{"formula": "RhNiCu2Al4", "sg": "Immm", "xc": "SevenNet-l3i5 (machine-learned potential)", "volume of the unit cell [Å³]": 417.8, "number of atoms in the cell": 32}
{"formula": "KCdSbBrCl5", "sg": "P1", "xc": "r2SCAN", "unit cell volume (9 atoms) [Å³]": 285.7}